{"compound": "SrCaSi4", "space_group": "P-3m1", "method": "r²SCAN", "rigidity modulus [GPa]": 38.6, "Young's modulus [GPa]": 96.0, "Poisson's ratio": 0.24, "mass density [g/cm3]": 2.96, "inverse volume compressibility [GPa]": 58.4, "universal anisotropy factor AU": 1.5}
{"compound": "In3Ga4Sn2", "space_group": "P-1", "method": "r²SCAN", "total DOS at the Fermi energy calculated with SOC [per eV per atom]": 0.38}
{"compound": "Sr2Ni3CuGe4", "space_group": "P-4m2", "method": "r²SCAN", "interband ε2 at 3 eV": 7.0, "interband ε2 at 5 eV": 7.3}
{"compound": "ZrTeS4", "space_group": "Pmn21", "method": "r²SCAN+rVV10", "remark": "has imaginary modes; without LO-TO splitting", "ω_max(Γ) [1/cm]": 329}
{"compound": "TiTa2C2", "space_group": "C2/c", "system": "O substituting for C, 1 in 12", "method": "r²SCAN", "unit-cell edge length a [angstrom]": 5.371, "lattice constant b [angstrom]": 9.282, "length of lattice vector c [angstrom]": 5.380, "average nearest-neighbor distance at the 6-coordinate dopant site [angstrom]": 2.213, "volumetric strain based on volume per atom [%]": -0.642}
{"compound": "amorphous zirconium-titanium-silicon (62 at.% Zr, 12 at.% Ti and 26 at.% Si)", "method": "r²SCAN", "remark": "a learned potential made the glass", "phonon heat capacity Cv(500 K) in the harmonic approximation [J g⁻¹ K⁻¹]": 0.348, "phonon heat capacity Cv(600 K) in the harmonic approximation [J g⁻¹ K⁻¹]": 0.351}
{"compound": "1T-HfTe2", "space_group": "P-3m1", "system": "at 300 K", "method": "r²SCAN+rVV10", "lattice contribution to the thermal conductivity [W/m·K]": 5.5, "lattice contribution to thermal conductivity in the isotopically pure limit [W/m·K]": 5.5, "polycrystalline lattice thermal conductivity (100 nm grain size) [W/m·K]": 3.4, "phonon thermal diffusivity [mm²/s]": 4.2, "isochoric heat capacity Cv [MJ/(m³ K)]": 1.31, "heat-capacity-weighted anharmonic linewidth-to-frequency ratio in percent": 1.7}
{"compound": "RbMnGaF6", "space_group": "Pnma", "method": "r²SCAN", "atomic volume [Å3/atom]": 15}
{"compound": "Y2MnIr3P4", "space_group": "P-4m2", "method": "r²SCAN", "bulk elastic modulus [GPa]": 163}
{"compound": "SrH4P2O6", "space_group": "P-1", "method": "r²SCAN+rVV10", "C45 [GPa]": -2.7, "C46 [GPa]": 0.2, "C56 [GPa]": -0.8}
{"compound": "Hg3ZrS2Cl6", "space_group": "P2_1/c", "method": "r²SCAN+rVV10", "remark": "without LO-TO splitting", "ω_max(Γ) [1/cm]": 350}
{"compound": "CuBOSe", "space_group": "Cc", "system": "6 GPa", "method": "r²SCAN", "remark": "without LO-TO splitting", "ω_max(Γ) [1/cm]": 1153}
{"compound": "KNF5", "space_group": "C2/m", "method": "r²SCAN+rVV10", "magnetization M [μB per atom]": 0.1}
{"compound": "Cs4OCl2", "space_group": "C2/m", "method": "HSE", "calculated smallest direct band-gap energy Eg,dir [eV]": 3.13, "calculated band gap with SOC [eV]": 2.88}
{"compound": "double perovskite Y2CoRuO6", "method": "r²SCAN+U", "electron effective mass perpendicular to the ab plane [m₀]": 3.4, "me* along b [m₀]": 4.0, "electron effective mass along the a axis [m₀]": 8.2}
{"compound": "strontium aluminate (SrAl2O4)", "space_group": "Pnma", "method": "r²SCAN", "average net Bader charge per Sr atom [e]": 1.55, "average net Bader charge per Al atom [e]": 2.57, "average net Bader charge per O atom [e]": -1.67}